Sc6UO12 (space group R-3) by r2SCAN meta-GGA => volume of the conventional unit cell (hexagonal axes) 682.6 Å³, number of atoms in the cell 57, volume per atom 11.98 Å³